First-principles data

PuH2CP2O6 [C2/m] | r2SCAN | sizes of spin moments (with spin-orbit coupling, Pu) 3.46 μB | net spin moment (with spin-orbit coupling) 3.85 μB per formula unit
FePt12Al3 [P4/mmm] | r2SCAN | sizes of spin moments (with spin-orbit coupling, Fe) 3.60 μB
MgMn2I6 [C2/m] | r2SCAN+U+rVV10 | sizes of spin moments (with spin-orbit coupling, Mn) 4.63 μB
ScZrAu2 [P4/mmm] | r2SCAN | sizes of spin moments (with spin-orbit coupling, Zr) 0.21 μB
CsUOSe2 [P2_1/m, no. 11] | r2SCAN+rVV10 | sizes of spin moments (with spin-orbit coupling, U) 0.76 μB
K2ScUTe4 [P2/m, no. 10] | r2SCAN+rVV10 | sizes of spin moments (with spin-orbit coupling, U) 2.57 μB
HfTiZnGa [I-4m2] | r2SCAN | sizes of spin moments (with spin-orbit coupling, Ti) 0.70 μB
BaUMoO6 [C2/c] | r2SCAN+U | sizes of spin moments (with spin-orbit coupling, Mo) 1.01 μB
PuS [R-3m, no. 166] | r2SCAN | sizes of spin moments (with spin-orbit coupling, Pu) 4.64 μB
HgNiPaSe3 [P-1] | r2SCAN+rVV10 | sizes of spin moments (with spin-orbit coupling, Ni) 0.74 μB
Ag6AmF12 [P-1, no. 2] | r2SCAN | sizes of spin moments (with spin-orbit coupling, Am) 4.39 μB
Hf4NiRu3 [Pmmm, no. 47] | r2SCAN | sizes of spin moments (with spin-orbit coupling, Ni) 0.74 μB